First-principles data

PBEsol run on SnPbGe4Si10 (Amm2) finished: unit-cell volume (32 atoms) = 720.4 Å³, volume per atom = 22.51 Å³
r²SCAN run on KCo3Ru4O12 (Im-3) finished: unit-cell volume (40 atoms) = 408.8 Å³, volume per atom = 10.22 Å³
MACE-MPA-0 (machine-learned potential) run on HfGeO4 (P-4m2) finished: unit-cell volume = 64.70 Å³, number of atoms in the cell = 6, volume per atom = 10.78 Å³
PBEsol run on MgCdZn3Te5 (R3m) finished: unit-cell volume (hexagonal axes) = 906.8 Å³, number of atoms in the cell = 30, volume per atom = 30.23 Å³
PET-OMat-S (machine-learned potential) run on Cu (Fm-3m) finished: unit-cell volume = 47.13 Å³, number of atoms in the cell = 4
PET-OMAD-S+D3(BJ) (machine-learned potential) run on Zn2SSe (P-4m2) finished: unit-cell volume = 80.47 Å³, number of formula units Z = 1
r2SCAN+U run on LiWO2 (C2/c) finished: unit-cell volume (Z = 4) = 157.4 Å³
PBEsol run on Zr2AgAl3 (R-3m) finished: unit-cell volume (hexagonal axes, Z = 3) = 315.2 Å³
r²SCAN run on In2GeO2 (P21) finished: unit-cell volume (10 atoms) = 206.7 Å³
r²SCAN run on ReRhPd2Pt (P-3m1) finished: unit-cell volume (Z = 2) = 147.1 Å³, volume per atom = 14.71 Å³
N12 run on Zr6GaAl (P-6m2) finished: unit-cell volume (8 atoms) = 163.6 Å³
B3LYP run on Pb3BiV3O12 (Cc) finished: unit-cell volume (76 atoms) = 1346 Å³
PET-OMAD-S (machine-learned potential) run on ZnHgTe2 (Cm) finished: unit-cell volume = 500.2 Å³, number of formula units Z = 4, volume per atom = 31.26 Å³
r2SCAN+SOC run on Zr2InAs (R3m) finished: unit-cell volume (hexagonal axes, Z = 3) = 270.0 Å³
LDA run on BaCuO2 (Cmcm) finished: unit-cell volume (16 atoms) = 251.6 Å³
CHGNet 0.3.0 (machine-learned potential) run on Ti9Nb (P-6m2) finished: unit-cell volume = 175.4 Å³, number of atoms in the cell = 10, volume per atom = 17.54 Å³
r²SCAN run on KNbO2 (Cm) finished: unit-cell volume = 316.3 Å³, number of formula units Z = 6
r2SCAN+rVV10 run on Hf2Ni4ZnAl (P-3m1) finished: unit-cell volume (Z = 1) = 111.8 Å³
r²SCAN run on Ag3Mg7Al2Te12 (I-42m) finished: unit-cell volume = 1566 Å³, number of atoms in the cell = 48
PBEsol run on Ca2SnO4 (Pbam) finished: unit-cell volume (14 atoms) = 181.6 Å³, volume per atom = 12.97 Å³
PET-OMat-S (machine-learned potential) run on Pd3Pt3SiGe2 (Pm) finished: unit-cell volume = 138.9 Å³, number of formula units Z = 1, volume per atom = 15.44 Å³
HSE06 run on Ti3SeS (Cmcm) finished: unit-cell volume = 381.4 Å³, number of atoms in the cell = 20
rev-vdW-DF2 run on rock-salt GeSe (Fm-3m) finished: unit-cell volume = 179.4 Å³, number of formula units Z = 4
MACE-MPA-0+D3(BJ) (machine-learned potential) run on Rb3BiCl6 (Fm-3m) finished: unit-cell volume = 1510 Å³, number of formula units Z = 4
PBEsol run on VGa2Al8 (P-1) finished: unit-cell volume (11 atoms) = 173.2 Å³, volume per atom = 15.75 Å³
MACE-MPA-0 (machine-learned potential) run on WSiC2 (R3m) finished: unit-cell volume (hexagonal axes) = 138.0 Å³, number of atoms in the cell = 12
PBEsol+D3 run on LiInGeS4 (I-4) finished: unit-cell volume = 313.5 Å³, number of formula units Z = 2, volume per atom = 22.39 Å³
MS2 run on CsCl-type ErAu finished: unit-cell volume = 43.24 Å³, number of atoms in the cell = 2
r²SCAN run on TiMn2Rh (I4/mmm) finished: unit-cell volume (8 atoms) = 114.8 Å³
rMS-RPBEl run on Cd2Pb2SSe3 (P3m1) finished: unit-cell volume = 267.2 Å³, number of atoms in the cell = 8, volume per atom = 33.40 Å³
LDA run on Ga3BN2Sb2 (Pm) finished: unit-cell volume = 130.8 Å³, number of formula units Z = 1
PBE0 run on Heusler Ru2MnGa (Fm-3m) finished: unit-cell volume = 213.8 Å³, number of formula units Z = 4